crystal & symmetry & method & result \\
\hline
Na4WSe4S & P2_1/c & r2SCAN meta-GGA & ρ 3.81 g cm⁻³; decomposition energy (negative if stable) 40 meV atom⁻¹; cohesive energy 3.50 eV/atom \\
La3Cu3Zn8 & Immm & r2SCAN meta-GGA & mean net atomic charge of La from Bader analysis 1.36 e; mean net atomic charge of Cu from Bader analysis -0.36 e; mean net atomic charge of Zn from Bader analysis -0.38 e \\
Ba2PtAl & Amm2 & r2SCAN meta-GGA & magnetic moment 0.00 Bohr magnetons per atom \\
Rb3TaSeTe3 & R3m & DFT (PBEsol) & C44 5.27 GPa \\